According to rev-vdW-DF2, a neutral missing Mg atom (V$_{\mathrm{Mg}}$) in Mg-Ru-Pt compound Mg$_{2}$RuPt$_{9}$ (P4/mmm) (relative to the pure elements, supercell of 24 atoms) (remark: doubtful: it includes the strain energy of another functional's geometry) has a formation energy of 3.10 eV. At the PET-OMat-S (machine-learned potential) level, the neutral Cu interstitial (Cu$_{\mathrm{i}}$) in VPt$_{2}$Se$_{4}$Te$_{2}$ (C2/m) (relative to the pure elements, supercell of 27 atoms) (remark: doubtful: it includes the strain energy of another functional's geometry) shows a formation energy of 0.63 eV. According to DFT-HSE06, a neutral Si antisite on the C site (Si$_{\mathrm{C}}$) (site 1 of 6) in Ta$_{2}$NbSi$_{3}$C$_{6}$ (P3m1) (relative to the pure elements, supercell of 36 atoms) (remark: doubtful: it includes the strain energy of another functional's geometry) has a formation energy of 2.30 eV. According to optPBE-vdW, a neutral missing Se atom (V$_{\mathrm{Se}}$) (site 4 of 4) in CsCr$_{5}$Se$_{8}$ (cesium chromium selenide) (C2/m) (relative to the pure elements, supercell of 28 atoms) (remark: doubtful: it includes the strain energy of another functional's geometry) has a formation energy of 2.44 eV.